DFT results

At the DFT (r2SCAN) level, Ti4W2Si3C3 [C2/c] shows an avg. Im ε_inter for λ from 800 to 2500 nm of 35.
According to DFT (r2SCAN), Y4Mg7Si6 [C2/m] has an avg. Im ε_inter for λ from 800 to 2500 nm of 19.
At the DFT (r2SCAN) level, CuBe [Pm-3m] shows an avg. Im ε_inter for λ from 800 to 2500 nm of 3.7.
At the DFT (r2SCAN) level, Pd3AgZn4 [Pmmm] shows an avg. Im ε_inter for λ from 800 to 2500 nm of 23.
According to DFT (r2SCAN), NdTiGe [P4/nmm] has an avg. Im ε_inter for λ from 800 to 2500 nm of 17.
According to r2SCAN+rVV10, Sb3As2 [R-3m] has an avg. Im ε_inter for λ from 800 to 2500 nm of 60.
According to DFT (r2SCAN), Zr3Ir7Si4 [C2/m] has an avg. Im ε_inter for λ from 800 to 2500 nm of 28.
At the DFT (r2SCAN) level, Ta4Mo3Pt [Pmmm] shows an avg. Im ε_inter for λ from 800 to 2500 nm of 45.
According to DFT (r2SCAN), Ti2CrRu [P4/mmm] has an avg. Im ε_inter for λ from 800 to 2500 nm of 18.
According to DFT (r2SCAN), MgZr2Au6 [C2/m] has an avg. Im ε_inter for λ from 800 to 2500 nm of 27.
According to DFT (r2SCAN), Ca3Cu4Si4 [Immm] has an avg. Im ε_inter for λ from 800 to 2500 nm of 21.
According to DFT (r2SCAN), Cu3Au2 [Immm] has an avg. Im ε_inter for λ from 800 to 2500 nm of 24.
According to DFT (r2SCAN), Ca2PtGaO6 [P21/c] has an avg. Im ε_inter for λ from 800 to 2500 nm of 1.4.
At the DFT (r2SCAN) level, TaRh6Zn5 [Cmmm] shows an avg. Im ε_inter for λ from 800 to 2500 nm of 30.
According to DFT (r2SCAN), ScHfIn2 [P4/mmm] has an avg. Im ε_inter for λ from 800 to 2500 nm of 23.
According to DFT (r2SCAN), Hf2Au3 [P4/nmm] has an avg. Im ε_inter for λ from 800 to 2500 nm of 25.
At the DFT (r2SCAN) level, PaCoAl [P-62m] shows an avg. Im ε_inter for λ from 800 to 2500 nm of 38.
At the r2SCAN+rVV10 level, Sr4TlSb3O [I4/mcm] shows an avg. Im ε_inter for λ from 800 to 2500 nm of 5.9.
According to DFT (r2SCAN), Ba2CaZn3Ge4 [P-4m2] has an avg. Im ε_inter for λ from 800 to 2500 nm of 18.
According to DFT (r2SCAN), CsCu4S3 [P4/mmm] has an avg. Im ε_inter for λ from 800 to 2500 nm of 3.2.
At the DFT (r2SCAN) level, ScNi4P3 [P4/mmm] shows an avg. Im ε_inter for λ from 800 to 2500 nm of 18.
According to r2SCAN+rVV10, La4Ag5Sb7 [I-42m] has an avg. Im ε_inter for λ from 800 to 2500 nm of 15.
According to DFT (r2SCAN), CrFeIr2 [P4/mmm] has an avg. Im ε_inter for λ from 800 to 2500 nm of 44.